Calculated properties

Within DFT-r2SCAN, MnRh$_2$Ga$_4$ (P4/mmm, No. 123) is found to have a unit cell volume of 104.6 Å³ and a number of formula units Z of 1.
Within DFT-PBEsol, Ni$_3$Cd$_3$AlAs (Pmm2, No. 25) is found to have a conventional cell volume (Z = 1) of 122.5 Å³ and a volume per atom of 15.31 Å³.
Cs$_3$KAg$_4$O$_4$ (Imm2, No. 44) was studied in MACE-MPA-0 (machine-learned potential), where its unit cell volume equals 651.4 Å³, its number of formula units Z equals 2 and its volume per atom equals 27.14 Å³.
Within r2SCAN+U, Bi$_2$Fe$_4$O$_9$ (Pbam, No. 55) is found to have a conventional cell volume (Z = 2) of 410.4 Å³ and a volume per atom of 13.68 Å³.
Within DFT-PBEsol, Co3InAl2 (P4/mmm) is found to have a unit cell volume of 74.15 Å³, a number of atoms in the cell of 6 and a volume per atom of 12.36 Å³.
LuLiO$_2$ (P6$_3$/mmc, No. 194) was studied in r2SCAN+D3(BJ), where its cell volume V (Z = 2) equals 112.2 Å³.
HfSe3 (P21/m) was studied in HSE06+D3, where its volume of the conventional unit cell (Z = 2) equals 189.6 Å³.
Within DFT-HSE06, brookite (titania) is found to have a volume of the unit cell (24 atoms) of 254.6 Å³.
RuNiAl2 (P4/mmm) was studied in DFT-HSE06, where its volume of the unit cell (4 atoms) equals 50.17 Å³ and its volume per atom equals 12.54 Å³.
Within PET-OMat-S (machine-learned potential), Si$_4$GeCSn$_2$ (Pm, No. 6) is found to have a conventional cell volume (8 atoms) of 171.5 Å³.
Within PET-OMAD-S (machine-learned potential), CdZn$_4$S$_5$ (I$\bar{4}$m2, No. 119) is found to have a unit cell volume (20 atoms) of 404.7 Å³.
NbCr2Ta3C6 (P3) was studied in SevenNet-0 (machine-learned potential), where its unit-cell volume equals 136.2 Å³ and its number of formula units Z equals 1.
cubic double perovskite barium zinc tungstate was studied in DFT-PBE, where its conventional cell volume (Z = 4) equals 551.2 Å³.
cubic Laves phase ScAl$_2$ was studied in RPBE, where its volume of the unit cell equals 447.4 Å³ and its number of atoms in the cell equals 24.
Na2OsVO6 (C2/m) was studied in r2SCAN+U, where its cell volume equals 211.0 Å³, its number of formula units Z equals 2 and its volume per atom equals 10.55 Å³.
AsPO$_2$F$_6$ (P$\bar{1}$, No. 2) was studied in HSE06+D3(BJ), where its conventional cell volume equals 268.3 Å³ and its number of formula units Z equals 2.
Within DFT-PBE, Fe$_5$NiO$_8$ (R$\bar{3}$m, No. 166) (remark: not the ground state; doubtful) is found to have a unit cell volume (hexagonal axes) of 413.8 Å³, a number of formula units Z of 3 and a volume per atom of 9.852 Å³.
Within r2SCAN+rVV10, orthorhombic perovskite MgTiO3 (Pnma) is found to have a unit-cell volume of 195.4 Å³, a number of atoms in the cell of 20 and a volume per atom of 9.769 Å³.
TlBa$_2$F$_7$ (R$\bar{3}$, No. 148) was studied in SCAN, where its unit cell volume (hexagonal axes, Z = 18) equals 3026 Å³.
Zr$_3$Ta$_3$Al$_2$ (R32, No. 155) was studied in DFT-PBEsol, where its unit-cell volume (hexagonal axes) equals 448.5 Å³ and its number of formula units Z equals 3.
Within DFT (LDA), Pt2Ag2MgPb (Imm2) is found to have a unit cell volume (12 atoms) of 217.5 Å³ and a volume per atom of 18.12 Å³.
Zr$_8$Au$_2$GaPd (P422, No. 89) was studied in PET-OMat-S (machine-learned potential), where its conventional cell volume equals 250.0 Å³ and its number of formula units Z equals 1.
Within r2SCAN+U, Tl$_2$NiVF$_6$ (Fm$\bar{3}$m, No. 225) is found to have a volume of the unit cell (Z = 4) of 568.0 Å³.
barium orthostannate (P4/mmm, No. 123) was studied in DFT-r2SCAN, where its cell volume equals 229.7 Å³ and its number of formula units Z equals 2.